First-principles data

r2SCAN predicts that Zr6Fe2Pt (Immm) has a N(EF) including spin-orbit coupling of 0.82 per eV per atom and an atomisation energy per atom including spin-orbit effects of 5.55 eV per atom.
r2SCAN predicts that tetragonal scandium hafnium silicide (Sc3Hf2Si4) (P41212) has a N(EF) including spin-orbit coupling of 0.61 per eV per atom and an atomisation energy per atom including spin-orbit effects of 5.57 eV per atom.